Co1 F6 Mg1 Zn1 [P3̄1c]; r2SCAN+U; average second-order on-site IFC of Mg atoms: 163 N/m; average second-order on-site IFC of Zn atoms: 184 N/m; average second-order on-site IFC of Co atoms: 219 N/m; average second-order on-site IFC of F atoms: 116 N/m